First-principles data

According to r²SCAN, LaAu3Al4 (P4/mmm) has a width of hyperbolic range of 0.00 eV and a mean interband ε2 from 800 to 2500 nm of 28.

According to r²SCAN, MgGa₁₂Al₇ (R3̄) has a width of hyperbolic range of 0.00 eV and a mean interband ε2 from 800 to 2500 nm of 139.

According to r²SCAN, YThPd₆ (P4/mmm) has a width of hyperbolic range of 0.00 eV and a mean interband ε2 from 800 to 2500 nm of 2.6.

According to r²SCAN, Sc₃Ni₈Ga (R3m) has a width of hyperbolic range of 0.00 eV and a mean interband ε2 from 800 to 2500 nm of 47.

At the r²SCAN level, UHfN₂ (R3̄m) shows a width of hyperbolic range of 0.00 eV and a mean interband ε2 from 800 to 2500 nm of 34.

At the r²SCAN level, TaNb₆Mo₅ (Cmmm) shows a width of hyperbolic range of 0.00 eV and a mean interband ε2 from 800 to 2500 nm of 39.

According to r²SCAN, MgZn2Al (P4/mmm) has a width of hyperbolic range of 0.00 eV and a mean interband ε2 from 800 to 2500 nm of 44.

At the r²SCAN level, Mg₂Au (P6̄2m) shows a width of hyperbolic range of 0.00 eV and a mean interband ε2 from 800 to 2500 nm of 51.

According to r²SCAN, Pd₂Ge (P4/nmm) has a width of hyperbolic range of 0.00 eV and a mean interband ε2 from 800 to 2500 nm of 41.

According to r²SCAN, HfNb₂C₃ (P3̄m1) has a width of hyperbolic range of 0.00 eV and a mean interband ε2 from 800 to 2500 nm of 30.

At the r²SCAN level, Sr₂Pt₂Zn (Immm) shows a width of hyperbolic range of 0.00 eV and a mean interband ε2 from 800 to 2500 nm of 18.

At the r²SCAN level, Mg₃PdAu₂Ga₃ (P6̄2m) shows a width of hyperbolic range of 0.00 eV and a mean interband ε2 from 800 to 2500 nm of 45.

According to r²SCAN, Mg₅Sn₂Si₂ (Cmce) has a width of hyperbolic range of 0.41 eV and a mean interband ε2 from 800 to 2500 nm of 32.

According to r²SCAN, SrAl₈ (I4/mmm) has a width of hyperbolic range of 0.00 eV and a mean interband ε2 from 800 to 2500 nm of 81.

At the r²SCAN level, Mg₄NiGa₃ (Pmm2) shows a width of hyperbolic range of 0.00 eV and a mean interband ε2 from 800 to 2500 nm of 41.

At the r²SCAN level, Ca₂Y₂Pd₃ (R3̄m) shows a width of hyperbolic range of 0.00 eV and a mean interband ε2 from 800 to 2500 nm of 37.